Calculated properties

Q: What does PBEsol give for trigonal BaGdO₆I (No. 149)?
A: The cell volume V is 151.6 Å³ and the number of formula units Z is 1.

Task: estimate the r2SCAN+rVV10 result for trigonal MnBr₂ (No. 164).
Answer: cell volume V 307.6 Å³ and number of formula units Z 4